First-principles data

* SnSe2 (space group I-42d), at 600 K: r2SCAN+rVV10 intragranular κ_lat along the a axis (grain size 100 nm) 0.47 W/(m K), κ_L along b in a single 100 nm grain 0.47 W/(m K), c-axis κ_ph within one 100 nm crystallite 0.79 W/(m K)
* Cu2Cr3HfS8 (space group Pmna), 300 K: DFT (r2SCAN) (remark: metallic, and in good metals electrons carry most of the heat; the lattice part leaves out scattering by electrons, so may be too high) intragranular κ_lat along the a axis (grain size 100 nm) 3.4 W/(m K), κ_L along b in a single 100 nm grain 2.5 W/(m K), c-axis κ_ph within one 100 nm crystallite 2.9 W/(m K)
* BaAl4O7 (space group Pnma), 300 K: DFT (r2SCAN) intragranular κ_lat along the a axis (grain size 100 nm) 2.1 W/(m K), κ_L along b in a single 100 nm grain 1.5 W/(m K), c-axis κ_ph within one 100 nm crystallite 2.6 W/(m K)
* In3AsTe3 (space group Cm), 300 K: r2SCAN+rVV10 intragranular κ_lat along the a axis (grain size 100 nm) 1.2 W/(m K), κ_L along b in a single 100 nm grain 2.6 W/(m K), c-axis κ_ph within one 100 nm crystallite 1.3 W/(m K)